Computed values

InAgSSe [R-3m]
functional: HSE
volume per atom: 24 Å^3/atom

Fm-3m PbS(110) on Cmcm AgCuS(010)
functional: r2SCAN+rVV10 with HSE06 band edges
valence band offset (PbS relative to AgCuS): 0.899 eV
conduction band offset (PbS relative to AgCuS): 0.213 eV